Q: What does r2SCAN give for Hf2SiN4 in Fd-3m?
A: The magnetic moment is 0.00 μB/formula unit.